Pb2VO2F5 [P-1, No. 2], mobile holes (h⁺)
functional: HSE06 with spin–orbit coupling
thermopower at 300 K for a doping level of 1e+18 cm⁻³: 648 μV K⁻¹
thermopower at 300 K for a doping level of 1e+19 cm⁻³: 450 μV K⁻¹
thermopower at 300 K for a doping level of 1e+20 cm⁻³: 256 μV K⁻¹
thermopower at 300 K for a doping level of 1e+21 cm⁻³: 84 μV K⁻¹

BaIrIn4 [Pmma], electrons
functional: r2SCAN with spin–orbit coupling
remark: The undoped crystal's own electrons and holes change the coefficient by 10 μV/K or more up to 10²¹ per cm³ at 300 K, up to 10²¹ at 600 K and up to 10²¹ at 900 K, and the second set's often at heavier doping and lower temperature too. Those values, of which some even have their sign reversed, hang on the overlap, and on giving electrons and holes the same relaxation time. HSE06 gives these bands no gap
thermopower at 300 K for a doping level of 1e+18 cm⁻³: 7 μV K⁻¹
thermopower at 300 K for a doping level of 1e+19 cm⁻³: 7 μV K⁻¹
thermopower at 300 K for a doping level of 1e+20 cm⁻³: 8 μV K⁻¹
thermopower at 300 K for a doping level of 1e+21 cm⁻³: 9 μV K⁻¹